First-principles data

potassium manganese plutonium sulfide (KMnPuS3) (Cmcm)
functional: r²SCAN+rVV10
net moment: 0.00 μB per atom

barium iron nitride (Ba3FeN3) (P63/m)
functional: r2SCAN
net moment: 0.00 μB per atom

Pd4CoNiIn6 intermetallic (I4/mmm)
functional: HSE06
net moment: 0.15 μB per atom

ScZrMn4 intermetallic (F-43m)
functional: r2SCAN
net moment: 0.00 μB per atom

LaMgSn intermetallic (P4/nmm)
functional: r2SCAN
net moment: 0.28 μB per atom

MgVNi14 intermetallic (P4/mmm)
functional: r2SCAN
net moment: 0.45 μB per atom

Ce3Sn intermetallic (Pm-3m)
functional: r2SCAN
net moment: 1.25 μB per atom

iron sulfide (Fe4S3) (P-1)
functional: r²SCAN+rVV10
net moment: 0.00 μB per atom

LiSc2Br6 (C2/c)
functional: r²SCAN+rVV10
net moment: 0.00 μB per atom

Re2S4Se2W (P-6m2)
functional: LDA
remark: doubtful
net moment: 0.00 μB per atom

copper tungsten oxide (CuWO3) (P4mm)
functional: r2SCAN
net moment: 0.00 μB per atom

lanthanum iridium selenide (La6IrSe5) (C2/m)
functional: r²SCAN+rVV10
net moment: 0.08 μB per atom

V2Mn2Ga (I4mm)
functional: r2SCAN
net moment: 0.22 μB per atom

sodium neptunium titanium sulfide (Na3Np2TiS6) (C2/m)
functional: r2SCAN
net moment: 0.75 μB per atom

PaHTe (P-6m2)
functional: r2SCAN
net moment: 0.00 μB per atom

CaSnO3 (Pnma)
functional: r²SCAN+rVV10
net moment: 0.00 μB per atom

C32H28Cl2CuN4O2 (P-1)
functional: r²SCAN+rVV10
net moment: 0.01 μB per atom

ZrPb2 intermetallic (P6222)
functional: HSE06
net moment: 0.00 μB per atom

Rb2CuCl4 (P4/mmm)
functional: r²SCAN+rVV10
net moment: 0.00 μB per atom

C22H24CuN6O10 (P-1)
functional: r²SCAN+rVV10
net moment: 0.02 μB per atom

BO5V3 (P21212)
functional: r²SCAN+U
net moment: 0.00 μB per atom

La5IrIn (P4/mmm)
functional: r2SCAN
net moment: 0.00 μB per atom

VSn2 (I4/mcm)
functional: r2SCAN
net moment: 0.00 μB per atom

Ti2PdPtIn2 intermetallic (P-6m2)
functional: r2SCAN
net moment: 0.00 μB per atom